{"compound": "Ca2Zn2Ga", "space_group": "C2/m", "method": "DFT-r2SCAN", "bulk modulus [GPa]": 45}
{"compound": "K₃Cu₃Ta₂S₈", "space_group": "#15", "method": "r2SCAN+rVV10", "elastic constant (C11) [GPa]": 38.3, "elastic constant (C12) [GPa]": 11.4, "elastic constant (C13) [GPa]": 8.1, "elastic constant (C22) [GPa]": 88.6, "elastic constant (C23) [GPa]": 11.7, "elastic constant (C33) [GPa]": 30.8}